{"compound": "RbBS3", "space_group": "P21/c", "system": "F on S's site, site 4e at 0.06 0.7 0.87, in the growth that favours it most", "method": "r²SCAN with HSE06 band edges", "remark": "further charges may be stable", "E_f(q = +1, EF = E_VBM) [eV]": 0.23, "E_f(q = 0, EF = E_VBM) [eV]": 1.61, "E_f(q = -1, EF = E_VBM) [eV]": 2.86}
{"compound": "tetragonal Bi2INdO4", "space_group": "#123", "system": "Pb substitutional on Bi, defect formation energy minimized over growth conditions", "method": "r²SCAN with HSE06 band edges", "E_f(q = 0, EF = E_VBM) [eV]": 1.04, "E_f(q = -1, EF = E_VBM) [eV]": 1.42}
{"compound": "Ga2SiS", "space_group": "I-42d", "system": "F on S's site, in the growth that favours it most", "method": "r²SCAN with HSE06 band edges", "E_f(q = +1, EF = E_VBM) [eV]": 0.90, "E_f(q = 0, EF = E_VBM) [eV]": 2.21, "E_f(q = -1, EF = E_VBM) [eV]": 2.96}
{"compound": "pyrochlore-type O7Sc2Si2", "system": "Zr substitutional on Sc, defect formation energy minimized over growth conditions", "method": "r²SCAN with HSE06 band edges", "E_f(q = +1, EF = E_VBM) [eV]": -3.08, "E_f(q = 0, EF = E_VBM) [eV]": 1.58, "E_f(q = -1, EF = E_VBM) [eV]": 6.46}
{"compound": "orthorhombic In2O5Ra2", "space_group": "#46", "system": "O vacancy, 8c site at fractional coordinates (0.01, 0.75, 0.25), growth optimized for forming this defect", "method": "r²SCAN with HSE06 band edges", "remark": "further charges may be stable", "E_f(q = +2, EF = E_VBM) [eV]": -2.88, "E_f(q = +1, EF = E_VBM) [eV]": -1.05, "E_f(q = 0, EF = E_VBM) [eV]": 0.83}
{"compound": "monoclinic BiMgO5V", "space_group": "#14", "system": "Al substitutional on Mg, defect formation energy minimized over growth conditions", "method": "r²SCAN with HSE06 band edges", "remark": "further charges may be stable", "E_f(q = +1, EF = E_VBM) [eV]": -2.38, "E_f(q = 0, EF = E_VBM) [eV]": 0.89}
{"compound": "Mg3MoN4", "space_group": "Pmn21", "system": "interstitial Mg, in equilibrium with the phases into which the crystal would decompose", "method": "r²SCAN with HSE06 band edges", "remark": "further charges may be stable", "E_f(q = +2, EF = E_VBM) [eV]": -2.29, "E_f(q = +1, EF = E_VBM) [eV]": 0.77, "E_f(q = 0, EF = E_VBM) [eV]": 4.65}
{"compound": "rhombohedral ordered ZnSe0.8S0.2", "space_group": "#160", "system": "Li substitutional on Zn, 3a site, fractional coordinates 0, 0, 0, growth limit where the defect forms most readily", "method": "r²SCAN with HSE06 band edges", "E_f(q = +1, EF = E_VBM) [eV]": 1.60, "E_f(q = 0, EF = E_VBM) [eV]": 0.83, "E_f(q = -1, EF = E_VBM) [eV]": 0.94}
{"compound": "monoclinic Ba2GeSe2Te2", "space_group": "#11", "system": "La substitutional on Ba, crystallographic site 2e at (0.22, 0.25, 0.05), synthesis conditions most favoring the defect", "method": "r²SCAN+rVV10 with HSE06 band edges", "E_f(q = +1, EF = E_VBM) [eV]": -0.37}
{"compound": "rhombohedral B2BiLuO6", "space_group": "#148", "system": "Ni substitutional on Lu, defect formation energy minimized over growth conditions", "method": "r²SCAN with HSE06 band edges", "E_f(q = 0, EF = E_VBM) [eV]": 1.43, "E_f(q = -1, EF = E_VBM) [eV]": 2.60, "E_f(q = -2, EF = E_VBM) [eV]": 7.29, "E_f(q = -3, EF = E_VBM) [eV]": 11.32}
{"compound": "monoclinic SbSe2", "space_group": "#12", "system": "O substitutional on Se, Wyckoff 4i, x = 0.35, y = 0, z = 0.4, growth conditions giving the defect its lowest formation energy", "method": "r²SCAN+rVV10 with HSE06 band edges", "E_f(q = 0, EF = E_VBM) [eV]": 0.73, "E_f(q = -2, EF = E_VBM) [eV]": 3.45}
{"compound": "orthorhombic AgAlO2", "system": "Mn substitutional on Al, host decomposition products as atomic reservoirs", "method": "r²SCAN with HSE06 band edges", "remark": "further charges may be stable", "E_f(q = +2, EF = E_VBM) [eV]": -0.17, "E_f(q = +1, EF = E_VBM) [eV]": 0.47, "E_f(q = 0, EF = E_VBM) [eV]": 2.02}
{"compound": "orthorhombic Pt3Rb2S4", "space_group": "#69", "system": "Sm substitutional on Pt, crystallographic site 8e at (0.25, 0.25, 0), synthesis conditions most favoring the defect", "method": "r²SCAN+rVV10 with HSE06 band edges", "E_f(q = +1, EF = E_VBM) [eV]": 1.09, "E_f(q = 0, EF = E_VBM) [eV]": 2.64}
{"compound": "AgGaSiS4", "space_group": "I-4", "system": "interstitial H, in the growth that favours it most", "method": "r²SCAN with HSE06 band edges", "E_f(q = +1, EF = E_VBM) [eV]": -0.10, "E_f(q = -1, EF = E_VBM) [eV]": 4.30}
{"compound": "cubic antiperovskite Ca3GeO", "space_group": "Pm-3m", "system": "interstitial Ge, in the growth that favours it most", "method": "r²SCAN with HSE06 band edges", "remark": "further charges may be stable", "E_f(q = -1, EF = E_VBM) [eV]": 2.64, "E_f(q = -2, EF = E_VBM) [eV]": 2.74}
{"compound": "rhombohedral DyNaSe2", "space_group": "#166", "system": "Zr substitutional on Dy, defect formation energy minimized over growth conditions", "method": "r²SCAN+rVV10 with HSE06 band edges", "remark": "further charges may be stable", "E_f(q = +1, EF = E_VBM) [eV]": -1.62, "E_f(q = 0, EF = E_VBM) [eV]": 0.30, "E_f(q = -1, EF = E_VBM) [eV]": 2.97}
{"compound": "tetragonal AgInS4Zn2", "space_group": "#121", "system": "S vacancy, defect formation energy minimized over growth conditions", "method": "r²SCAN with HSE06 band edges", "E_f(q = +2, EF = E_VBM) [eV]": 0.30, "E_f(q = +1, EF = E_VBM) [eV]": 1.28, "E_f(q = 0, EF = E_VBM) [eV]": 1.86, "E_f(q = -1, EF = E_VBM) [eV]": 4.33, "E_f(q = -2, EF = E_VBM) [eV]": 6.77}
{"compound": "Ba2Sn", "space_group": "Pnma", "system": "B on Sn's site, in the growth that favours it most", "method": "r²SCAN with HSE06 band edges", "E_f(q = +3, EF = E_VBM) [eV]": 2.81, "E_f(q = +2, EF = E_VBM) [eV]": 2.29, "E_f(q = +1, EF = E_VBM) [eV]": 2.31, "E_f(q = -1, EF = E_VBM) [eV]": 2.92}
{"compound": "monoclinic Ag4CdS7Si2", "space_group": "#9", "system": "Cd-on-Ag antisite, 4a site, fractional coordinates 0.07, 0.29, 0.36, growth limit where the defect forms most readily", "method": "r²SCAN with HSE06 band edges", "E_f(q = +1, EF = E_VBM) [eV]": -0.61, "E_f(q = 0, EF = E_VBM) [eV]": 1.73, "E_f(q = -1, EF = E_VBM) [eV]": 4.38}
{"compound": "YAl3N4", "space_group": "Cm", "system": "C on N's site, site 2a at 0.57 0 0.27, in the growth that favours it most", "method": "r²SCAN with HSE06 band edges", "E_f(q = +3, EF = E_VBM) [eV]": -2.70, "E_f(q = +2, EF = E_VBM) [eV]": -1.50, "E_f(q = 0, EF = E_VBM) [eV]": 1.92, "E_f(q = -1, EF = E_VBM) [eV]": 4.18}
{"compound": "triclinic Al11NO15", "space_group": "#1", "system": "interstitial O, defect formation energy minimized over growth conditions", "method": "r²SCAN with HSE06 band edges", "E_f(q = -1, EF = E_VBM) [eV]": 9.58, "E_f(q = -2, EF = E_VBM) [eV]": 13.72}
{"compound": "ternary skutterudite Ge3Rh2Se3", "space_group": "#148", "system": "Ge vacancy, 18f position, fractional coordinates 0.01, 0.17, 0.84, synthesis conditions most favouring the defect", "method": "r²SCAN with HSE06 band edges", "remark": "further charges may be stable", "E_f(q = +1, EF = E_VBM) [eV]": 3.02, "E_f(q = 0, EF = E_VBM) [eV]": 2.34, "E_f(q = -1, EF = E_VBM) [eV]": 2.36, "E_f(q = -2, EF = E_VBM) [eV]": 2.69}
{"compound": "cubic Cu3La3Sb4", "space_group": "#220", "system": "La-on-Cu antisite, defect formation energy minimized over growth conditions", "method": "r²SCAN with HSE06 band edges", "remark": "further charges may be stable", "E_f(q = +2, EF = E_VBM) [eV]": 4.76}
{"compound": "Si-I", "system": "interstitial Cr atom, defect formation energy minimized over growth conditions", "method": "r²SCAN with HSE06 band edges", "E_f(q = +3, EF = E_VBM) [eV]": 2.74, "E_f(q = +2, EF = E_VBM) [eV]": 2.14, "E_f(q = +1, EF = E_VBM) [eV]": 1.80, "E_f(q = 0, EF = E_VBM) [eV]": 2.81, "E_f(q = -1, EF = E_VBM) [eV]": 4.08, "E_f(q = -2, EF = E_VBM) [eV]": 5.93}